We ran r2SCAN meta-GGA on Hf12TiAl3 (P4/mmm) and found that its mean atomic volume is 20.5 Å3/atom.
When Nb3VCo2Si4 (C2) is calculated with r2SCAN meta-GGA, the mean atomic volume is 13.7 Å3/atom.
When Mg4AuBi (P4/mmm) is calculated with r2SCAN meta-GGA, the mean atomic volume is 24.5 Å3/atom.
When the niobium chromium carbide Nb2Cr3C4 (R-3m, #166) is calculated with r2SCAN meta-GGA, the mean atomic volume is 10.7 Å3/atom.
We ran DFT (PBEsol) on ordered Hf0.5Zr0.5NiAuAl (P-3m1, #164) (2 + 2 superlattice) and found that its mean atomic volume is 16.1 Å3/atom.
We ran MACE-MPA-0 (machine-learned potential) on Pt5NiZn4 intermetallic (P4/mmm, #123) and found that its mean atomic volume is 14.3 Å3/atom.
When La2CoRh2Ni intermetallic (C2/m, #12) is calculated with r2SCAN meta-GGA, the mean atomic volume is 17.3 Å3/atom.
When As2CuO6 (C2/m, #12) is calculated with r2SCAN meta-GGA, the mean atomic volume is 9.9 Å3/atom.
We ran r2SCAN meta-GGA on Fe15Co (Pm-3m) and found that its mean atomic volume is 11.6 Å3/atom.
When the scandium bismuth sulfide ScBiS3 (R3c, #161) (+1% biaxial strain in the (0001) plane) is calculated with r2SCAN meta-GGA, the mean atomic volume is 24.3 Å3/atom.
When CaAu8 (I4/mmm) is calculated with r2SCAN meta-GGA, the mean atomic volume is 18.4 Å3/atom.
When AlBInP3 (Cm, #8) is calculated with DFT (PBEsol), the mean atomic volume is 18.4 Å3/atom.
We ran r2SCAN meta-GGA on CdGa2N4Si (R-3, #148) and found that its mean atomic volume is 17.2 Å3/atom.
We ran r2SCAN+rVV10 on the potassium cerium uranium telluride K3CeU2Te6 (C2/m, #12) and found that its mean atomic volume is 37.2 Å3/atom.
When MnAl intermetallic (Pm-3m, #221) (+2.4% biaxial strain in the (001) plane) is calculated with DFT (PBEsol), the mean atomic volume is 12.5 Å3/atom.
When Ga6AlN2As5 (Cm) (-3.6% uniaxial strain along [010]) is calculated with HSE06 hybrid DFT, the mean atomic volume is 18.5 Å3/atom.
When the scandium zirconium tantalum carbide ScZr6TaC8 (Fm-3m, #225) is calculated with r2SCAN meta-GGA, the mean atomic volume is 12.7 Å3/atom.
When Ne (Im-3m, #229) is calculated with rVV10 (remark: doubtful: two programs disagree under rVV10), the mean atomic volume is 16.9 Å3/atom.
We ran r2SCAN meta-GGA on Hf6MoZn5 intermetallic (Cmmm, #65) and found that its mean atomic volume is 17.8 Å3/atom.
When the magnesium beryllium zinc sulfide MgBe2Zn2S5 (R3m, #160) (-3% biaxial strain in the (10-10) plane) is calculated with r2SCAN meta-GGA, the mean atomic volume is 17.4 Å3/atom.
When Zr2SeS3 (Pmn21) is calculated with r2SCAN+rVV10, the mean atomic volume is 23.9 Å3/atom.
We ran r2SCAN meta-GGA on YCrC2 (P63/mmc) and found that its mean atomic volume is 12.0 Å3/atom.
When a configurationally random alloy of La3Ni3RhGe4 (Immm, #71) is calculated with r2SCAN meta-GGA, the mean atomic volume is 19.6 Å3/atom.
When La3Pt6Ga2 (Im-3m) is calculated with r2SCAN meta-GGA, the mean atomic volume is 20.7 Å3/atom.